According to HSE06 fit to orders, Cu2La2O5 (Pbam) (transition: Néel) has a mean-field Néel temperature by the fit to orders in HSE06 of 475 K, a Curie-Weiss temperature by the fit to orders in HSE06 of -501 K and a magnon bandwidth by the fit to orders in HSE06 of 247 meV.